First-principles data

| formula | space group | theory | net moment m per formula unit [Bohr magnetons] |
|---|---|---|---|
| NaFe11O16 | P1, No. 1 | r2SCAN+U | 0.00 |